Task: estimate the HSE06 + SOC result for conduction electrons in Ba₂ZnSb₂ (No. 72).
Answer: highest power factor over relaxation time (with a coefficient of at least 100 microvolt per K, 600 K) 22 ×10¹⁰ W/(m K² s)

Q: What does r2SCAN + SOC give for p-type transport in NbSbO₄ (No. 52)?
A: The highest power factor over relaxation time (300 K) is 12 ×10¹⁰ W/(m K² s), the highest power factor over relaxation time (600 K) is 25 ×10¹⁰ W/(m K² s) and the highest power factor over relaxation time (900 K) is 33 ×10¹⁰ W/(m K² s).

Q: What does r2SCAN + SOC give for p-type transport in LiTaO₃ (No. 63)?
A: The highest power factor over relaxation time (300 K) is 13 ×10¹⁰ W/(m K² s), the highest power factor over relaxation time (600 K) is 39 ×10¹⁰ W/(m K² s) and the highest power factor over relaxation time (900 K) is 53 ×10¹⁰ W/(m K² s).

Task: estimate the HSE06 + SOC result for conduction electrons in Cs₂Au₂SnS₄ (No. 70).
Answer: highest power factor over relaxation time (with a coefficient of at least 100 microvolt per K, 300 K) 2.5 ×10¹⁰ W/(m K² s) and highest power factor over relaxation time (with a coefficient of at least 100 microvolt per K, 600 K) 8.4 ×10¹⁰ W/(m K² s)

Task: estimate the HSE06 + SOC result for p-type transport in RhSiTe (No. 14).
Answer: highest power factor over relaxation time (with a coefficient of at least 100 microvolt per K, 300 K) 25 ×10¹⁰ W/(m K² s)

Q: What does r2SCAN + SOC give for p-type transport in Ge₂AsS₂ (No. 12) (remark: The undoped crystal's own electrons and holes change the coefficient by 10 μV/K or more up to 10²¹ per cm³ at 300 K, up to 10²¹ at 600 K and up to 10²¹ at 900 K, and the second set's often at heavier doping and lower temperature too. Those values hang on the overlap, and on giving electrons and holes the same relaxation time. r2SCAN can close a real gap. HSE06 gives these bands no gap)?
A: The highest power factor over relaxation time (300 K) is 0.38 ×10¹⁰ W/(m K² s), the highest power factor over relaxation time (600 K) is 1.4 ×10¹⁰ W/(m K² s) and the highest power factor over relaxation time (900 K) is 2.7 ×10¹⁰ W/(m K² s).

Task: estimate the HSE06 + SOC result for p-type transport in beta-GaO(OH).
Answer: highest power factor over relaxation time (300 K) 18 ×10¹⁰ W/(m K² s), highest power factor over relaxation time (600 K) 39 ×10¹⁰ W/(m K² s) and highest power factor over relaxation time (900 K) 59 ×10¹⁰ W/(m K² s)

Q: What does r2SCAN + SOC give for p-type transport in KMgSb (No. 129)?
A: The highest power factor over relaxation time (300 K) is 6.2 ×10¹⁰ W/(m K² s), the highest power factor over relaxation time (600 K) is 15 ×10¹⁰ W/(m K² s) and the highest power factor over relaxation time (900 K) is 27 ×10¹⁰ W/(m K² s).

Q: What does r2SCAN + SOC give for conduction electrons in MgZnSi₂As₄ (No. 82)?
A: The highest power factor over relaxation time (with a coefficient of at least 100 microvolt per K, 300 K) is 13 ×10¹⁰ W/(m K² s).

Q: What does HSE06 + SOC give for p-type transport in Sr₂GaGeN (No. 11)?
A: The highest power factor over relaxation time (300 K) is 8.6 ×10¹⁰ W/(m K² s), the highest power factor over relaxation time (600 K) is 25 ×10¹⁰ W/(m K² s) and the highest power factor over relaxation time (900 K) is 40 ×10¹⁰ W/(m K² s).

Q: What does HSE06 + SOC give for conduction electrons in La₂Al₄O₉ (No. 55)?
A: The highest power factor over relaxation time (300 K) is 5.5 ×10¹⁰ W/(m K² s), the highest power factor over relaxation time (600 K) is 12 ×10¹⁰ W/(m K² s) and the highest power factor over relaxation time (900 K) is 15 ×10¹⁰ W/(m K² s).

Task: estimate the r2SCAN + SOC result for electrons in Ba2Ca2BiSbS (I4mm) (remark: The undoped crystal's own electrons and holes change the coefficient by 10 μV/K or more up to 10¹⁸ per cm³ at 600 K and up to 10¹⁹ at 900 K, and the second set's often at heavier doping and lower temperature too. Those values hang on the gap, and on giving electrons and holes the same relaxation time. r2SCAN usually makes a gap too narrow. HSE06 gives these bands a gap of 0.56 eV).
Answer: highest power factor over relaxation time (with a coefficient of at least 100 microvolt per K, 900 K) 13 ×10¹⁰ W/(m K² s)

Task: estimate the HSE06 + SOC result for electrons in LiBeBO3 (P-1).
Answer: highest power factor over relaxation time (with a coefficient of at least 100 microvolt per K, 300 K) 3.5 ×10¹⁰ W/(m K² s) and highest power factor over relaxation time (with a coefficient of at least 100 microvolt per K, 600 K) 10 ×10¹⁰ W/(m K² s)

Q: What does r2SCAN + SOC give for holes in Cs2Pt3Se4 (Fmmm)?
A: The highest power factor over relaxation time (300 K) is 3.8 ×10¹⁰ W/(m K² s), the highest power factor over relaxation time (600 K) is 9.5 ×10¹⁰ W/(m K² s) and the highest power factor over relaxation time (900 K) is 12 ×10¹⁰ W/(m K² s).

Task: estimate the r2SCAN + SOC result for conduction electrons in RbC₂N₇O₆ (No. 2) (remark: The electrons are so heavy that they may hop rather than move in bands, which the calculation assumes).
Answer: highest power factor over relaxation time (300 K) 2.6 ×10¹⁰ W/(m K² s), highest power factor over relaxation time (600 K) 3.0 ×10¹⁰ W/(m K² s) and highest power factor over relaxation time (900 K) 3.3 ×10¹⁰ W/(m K² s)

Task: estimate the HSE06 + SOC result for p-type transport in Sr₂CaS₃ (No. 164).
Answer: highest power factor over relaxation time (300 K) 8.7 ×10¹⁰ W/(m K² s)

Q: What does HSE06 + SOC give for conduction electrons in Sr₃Cu₂Sc₂O₅S₂ (No. 139)?
A: The highest power factor over relaxation time (300 K) is 2.4 ×10¹⁰ W/(m K² s), the highest power factor over relaxation time (600 K) is 6.3 ×10¹⁰ W/(m K² s) and the highest power factor over relaxation time (900 K) is 13 ×10¹⁰ W/(m K² s).

Task: estimate the r2SCAN + SOC result for p-type transport in LaGaF₆ (No. 225) (remark: The holes are so heavy that they may hop rather than move in bands, which the calculation assumes).
Answer: highest power factor over relaxation time (300 K) 23 ×10¹⁰ W/(m K² s), highest power factor over relaxation time (600 K) 26 ×10¹⁰ W/(m K² s) and highest power factor over relaxation time (900 K) 27 ×10¹⁰ W/(m K² s)

Task: estimate the r2SCAN + SOC result for p-type transport in CsAgBr₂ (No. 63).
Answer: highest power factor over relaxation time (300 K) 21 ×10¹⁰ W/(m K² s), highest power factor over relaxation time (600 K) 40 ×10¹⁰ W/(m K² s) and highest power factor over relaxation time (900 K) 54 ×10¹⁰ W/(m K² s)

Q: What does r2SCAN + SOC give for conduction electrons in CsNb(PO₄)₂ (No. 12)?
A: The highest power factor over relaxation time (300 K) is 10 ×10¹⁰ W/(m K² s), the highest power factor over relaxation time (600 K) is 22 ×10¹⁰ W/(m K² s) and the highest power factor over relaxation time (900 K) is 30 ×10¹⁰ W/(m K² s).

Task: estimate the r2SCAN + SOC result for electrons in KCaBe2(BO3)2F (P-31c).
Answer: highest power factor over relaxation time (300 K) 3.2 ×10¹⁰ W/(m K² s)

Q: What does HSE06 + SOC give for electrons in spinel CdAl2S4 (Fd-3m)?
A: The highest power factor over relaxation time (300 K) is 8.2 ×10¹⁰ W/(m K² s), the highest power factor over relaxation time (600 K) is 27 ×10¹⁰ W/(m K² s) and the highest power factor over relaxation time (900 K) is 52 ×10¹⁰ W/(m K² s).

Task: estimate the r2SCAN + SOC result for conduction electrons in CsBrO₃ (No. 160).
Answer: highest power factor over relaxation time (300 K) 6.7 ×10¹⁰ W/(m K² s), highest power factor over relaxation time (600 K) 24 ×10¹⁰ W/(m K² s) and highest power factor over relaxation time (900 K) 45 ×10¹⁰ W/(m K² s)

Q: What does HSE06 + SOC give for p-type transport in ZrSnTe (No. 129)?
A: The highest power factor over relaxation time (300 K) is 46 ×10¹⁰ W/(m K² s) and the highest power factor over relaxation time (600 K) is 59 ×10¹⁰ W/(m K² s).

Task: estimate the HSE06 + SOC result for p-type transport in K₃Ag₃As₂ (No. 166).
Answer: highest power factor over relaxation time (300 K) 14 ×10¹⁰ W/(m K² s), highest power factor over relaxation time (600 K) 34 ×10¹⁰ W/(m K² s) and highest power factor over relaxation time (900 K) 49 ×10¹⁰ W/(m K² s)

Q: What does r2SCAN + SOC give for p-type transport in orthorhombic Sb₂Se₃ (No. 62) (remark: The undoped crystal's own electrons and holes change the coefficient by 10 μV/K or more up to 10¹⁸ per cm³ at 900 K, and the second set's often at heavier doping and lower temperature too. Those values hang on the gap, and on giving electrons and holes the same relaxation time. r2SCAN usually makes a gap too narrow. HSE06 gives these bands a gap of 1.31 eV)?
A: The highest power factor over relaxation time (300 K) is 10 ×10¹⁰ W/(m K² s), the highest power factor over relaxation time (600 K) is 18 ×10¹⁰ W/(m K² s) and the highest power factor over relaxation time (900 K) is 30 ×10¹⁰ W/(m K² s).

Task: estimate the HSE06 + SOC result for conduction electrons in anti-bixbyite Zn₃N₂.
Answer: highest power factor over relaxation time (300 K) 1.2 ×10¹⁰ W/(m K² s), highest power factor over relaxation time (600 K) 3.3 ×10¹⁰ W/(m K² s) and highest power factor over relaxation time (900 K) 6.0 ×10¹⁰ W/(m K² s)

Task: estimate the r2SCAN + SOC result for conduction electrons in anti-Ruddlesden–Popper Ca₄Bi₂O (remark: The undoped crystal's own electrons and holes change the coefficient by 10 μV/K or more up to 10¹⁸ per cm³ at 900 K, and the second set's often at heavier doping and lower temperature too. Those values hang on the gap, and on giving electrons and holes the same relaxation time. r2SCAN usually makes a gap too narrow. HSE06 gives these bands a gap of 0.87 eV).
Answer: highest power factor over relaxation time (300 K) 3.8 ×10¹⁰ W/(m K² s), highest power factor over relaxation time (600 K) 14 ×10¹⁰ W/(m K² s) and highest power factor over relaxation time (900 K) 28 ×10¹⁰ W/(m K² s)

Task: estimate the HSE06 + SOC result for conduction electrons in CuGaCl₄ (No. 112).
Answer: highest power factor over relaxation time (300 K) 2.8 ×10¹⁰ W/(m K² s), highest power factor over relaxation time (600 K) 7.6 ×10¹⁰ W/(m K² s) and highest power factor over relaxation time (900 K) 13 ×10¹⁰ W/(m K² s)

Q: What does r2SCAN + SOC give for p-type transport in Ag₂CdSiS₄ (No. 31)?
A: The highest power factor over relaxation time (300 K) is 6.2 ×10¹⁰ W/(m K² s), the highest power factor over relaxation time (600 K) is 18 ×10¹⁰ W/(m K² s) and the highest power factor over relaxation time (900 K) is 26 ×10¹⁰ W/(m K² s).

Task: estimate the r2SCAN + SOC result for p-type transport in Y₂CuInS₄ (No. 63) (remark: The undoped crystal's own electrons and holes change the coefficient by 10 μV/K or more up to 10¹⁸ per cm³ at 900 K, and the second set's often at heavier doping and lower temperature too. Those values hang on the gap, and on giving electrons and holes the same relaxation time. r2SCAN usually makes a gap too narrow. HSE06 gives these bands a gap of 1.35 eV).
Answer: highest power factor over relaxation time (300 K) 4.2 ×10¹⁰ W/(m K² s), highest power factor over relaxation time (600 K) 11 ×10¹⁰ W/(m K² s) and highest power factor over relaxation time (900 K) 20 ×10¹⁰ W/(m K² s)

Q: What does HSE06 + SOC give for holes in In2SeS (R3m)?
A: The highest power factor over relaxation time (300 K) is 11 ×10¹⁰ W/(m K² s), the highest power factor over relaxation time (600 K) is 26 ×10¹⁰ W/(m K² s) and the highest power factor over relaxation time (900 K) is 43 ×10¹⁰ W/(m K² s).